Simulation summary

At the r2SCAN with HSE06 band edges level, Ho_Mg in MgGeO3 (space group Pbca) (8c position, (x, y, z) = (0.16, 0.12, 0.51), growth chemical potentials minimizing the defect's E_form) shows a defect formation energy ΔHD,q (q = +1, EF = EV) of -2.33 eV and a defect formation energy ΔHD,q (q = -1, EF = EV) of 6.55 eV.
According to r2SCAN with HSE06 band edges, interstitial H in Ca2ZnO3 (space group Cmc21) (in the growth that favours it most) has a defect formation energy ΔHD,q (q = +1, EF = EV) of -1.66 eV and a defect formation energy ΔHD,q (q = -1, EF = EV) of 4.88 eV.
At the r2SCAN with HSE06 band edges level, Cu_i in Cu2O3 (space group Fdd2) (μi fixed by the host's decomposition phases) (remark: further charges may be stable) shows a defect formation energy ΔHD,q (q = +3, EF = EV) of -1.87 eV and a defect formation energy ΔHD,q (q = +2, EF = EV) of -1.33 eV.
At the r2SCAN+rVV10 with HSE06 band edges level, V_Ti in TiBa3S5 (space group I4/mcm) (growth conditions giving the lowest defect formation energy) (remark: further charges may be stable) shows a defect formation energy ΔHD,q (q = +2, EF = EV) of 0.44 eV, a defect formation energy ΔHD,q (q = +1, EF = EV) of 1.33 eV, a defect formation energy ΔHD,q (q = 0, EF = EV) of 1.92 eV, a defect formation energy ΔHD,q (q = -1, EF = EV) of 3.40 eV, a defect formation energy ΔHD,q (q = -2, EF = EV) of 4.39 eV and a defect formation energy ΔHD,q (q = -4, EF = EV) of 7.72 eV.
At the r2SCAN with HSE06 band edges level, O_i in SnAl4O7 (space group Pmn2_1) (growth conditions giving the lowest defect formation energy) shows a defect formation energy ΔHD,q (q = +2, EF = EV) of 3.25 eV, a defect formation energy ΔHD,q (q = +1, EF = EV) of 3.24 eV, a defect formation energy ΔHD,q (q = 0, EF = EV) of 3.11 eV, a defect formation energy ΔHD,q (q = -1, EF = EV) of 5.80 eV and a defect formation energy ΔHD,q (q = -2, EF = EV) of 7.64 eV.
At the r2SCAN with HSE06 band edges level, H_i in TlLi5O4 (space group P4_2/nmc) (growth conditions giving the lowest defect formation energy) (remark: further charges may be stable) shows a defect formation energy ΔHD,q (q = +1, EF = EV) of -1.51 eV and a defect formation energy ΔHD,q (q = -1, EF = EV) of 4.50 eV.
According to r2SCAN with HSE06 band edges, Sn_Sb in schafarzikite-type MgSb2O4 (growth conditions giving the lowest defect formation energy) (remark: further charges may be stable) has a defect formation energy ΔHD,q (q = 0, EF = EV) of 1.41 eV and a defect formation energy ΔHD,q (q = -1, EF = EV) of 2.99 eV.
According to r2SCAN with HSE06 band edges, O_i in Na3SbO3 (space group I-43m) (growth conditions giving the lowest defect formation energy) has a defect formation energy ΔHD,q (q = 0, EF = EV) of 1.96 eV, a defect formation energy ΔHD,q (q = -1, EF = EV) of 3.79 eV and a defect formation energy ΔHD,q (q = -2, EF = EV) of 7.00 eV.